compound & symmetry & method & result \\
\hline
Pb8NiSi6O21 & R-3c & DFT-r2SCAN & cell volume (hexagonal axes, 216 atoms) 3156 Å³; volume per atom 14.61 Å³ \\
ZrTiSi2 & P21/m, no. 11 & DFT (LDA) & unit cell volume (8 atoms) 125.4 Å³ \\
FeOCl-type zirconium chloronitride & - & PBE+D3(BJ) & unit cell volume 117.3 Å³; number of atoms in the cell 6 \\
BaSn5 & P6/mmm, no. 191 & r2SCAN+D3 & conventional cell volume 178.0 Å³; number of formula units Z 1 \\
Rb2K2SeS & Pmn21 & DFT-PBEsol & conventional cell volume 399.4 Å³; number of formula units Z 2 \\
La5SnTe4 & I4/m & r2SCAN+rVV10 & unit cell volume 685.4 Å³; number of formula units Z 2; volume per atom 34.27 Å³ \\
half-Heusler TiFeSb & - & DFT-r2SCAN & volume of the unit cell 216.1 Å³; number of atoms in the cell 12 \\
AlGaS3 & Cc & SevenNet-0 (machine-learned potential) & volume of the conventional unit cell 503.9 Å³; number of formula units Z 4 \\
SrAuBi & P63/mmc, no. 194 & DFT-HSE06 & unit cell volume (6 atoms) 180.6 Å³ \\
Sr2HfTiO6 & I4/m & DFT-PBEsol & conventional cell volume 252.3 Å³; number of formula units Z 2; volume per atom 12.62 Å³ \\
Ag2Cr4O13 & P1, no. 1 & r2SCAN+U & unit cell volume 292.4 Å³; number of atoms in the cell 19; volume per atom 15.39 Å³ \\
Mg2AsH & P4/mmm, no. 123 & DFT-PBE & volume of the unit cell (Z = 1) 67.52 Å³ \\
RbMgAuTe2 & Cmme, no. 67 & PET-OMAD-S (machine-learned potential) & volume of the unit cell (Z = 4) 658.4 Å³ \\
Fe5AlS8 & R-3m & DFT-r2SCAN & volume of the conventional unit cell (hexagonal axes) 734.2 Å³; number of atoms in the cell 42 \\
wurtzite GaAs & P63mc & DFT-HSE06 & unit cell volume (Z = 2) 91.43 Å³; volume per atom 22.86 Å³ \\
Ga2SbP & P-4m2, no. 115 & PET-OMAD-S+D3(BJ) (machine-learned potential) & unit-cell volume 92.93 Å³; number of atoms in the cell 4; volume per atom 23.23 Å³ \\
Nb4WCr3N4 & Amm2, no. 38 & DFT-HSE06 & unit cell volume (24 atoms) 269.9 Å³ \\
NbTaCo3Ag & R3m, no. 160 & DFT-PBEsol & volume of the conventional unit cell (hexagonal axes) 242.1 Å³; number of formula units Z 3; volume per atom 13.45 Å³ \\
RbIBrCl & Pnma, no. 62 & r2SCAN+rVV10 & unit cell volume (16 atoms) 544.3 Å³ \\
Ag5AuSe3 & P-1 & DFT-r2SCAN & conventional cell volume (Z = 2) 390.8 Å³; volume per atom 21.71 Å³ \\
PrPd8B & Cmmm, no. 65 & r2SCAN+rVV10 & cell volume (Z = 4) 624.8 Å³ \\
SnGe9 & R3m, no. 160 & GFN1-xTB (tight binding) & volume of the unit cell (hexagonal axes) 752.4 Å³; number of atoms in the cell 30; volume per atom 25.08 Å³ \\
LaBiAl2O6 & P4/mmm, no. 123 & DFT-r2SCAN & unit cell volume 107.2 Å³; number of formula units Z 1; volume per atom 10.72 Å³ \\
NaAgIBr & R3m & DFT-PBE & unit cell volume (hexagonal axes, 12 atoms) 360.2 Å³ \\
cadmium nitride & R-3c, no. 167 & DFT-r2SCAN & unit cell volume (hexagonal axes, 30 atoms) 473.4 Å³ \\
2H-stannic sulfide & P-3m1, no. 164 & PBE+D3(BJ) & volume of the conventional unit cell (Z = 1) 67.70 Å³ \\
Ta6C5 & P3112, no. 151 & DFT-r2SCAN & unit cell volume 395.7 Å³; number of atoms in the cell 33 \\
CaCuSb & P63/mmc & DFT-r2SCAN & volume of the conventional unit cell (6 atoms) 140.1 Å³ \\
RbCuAlN2 & P-4m2, no. 115 & PET-OMat-S (machine-learned potential) & cell volume V (5 atoms) 85.01 Å³ \\
Hf2Ni2Hg & Cmmm, no. 65 & DFT-r2SCAN & volume of the unit cell 169.4 Å³; number of formula units Z 2 \\
ZrNbCr4 & F-43m, no. 216 & MACE-MPA-0 (machine-learned potential) & unit cell volume 352.1 Å³; number of formula units Z 4 \\
Mn2Pt3Ni3 & P1, no. 1 & DFT-PBEsol & unit-cell volume (Z = 1) 101.9 Å³; volume per atom 12.74 Å³ \\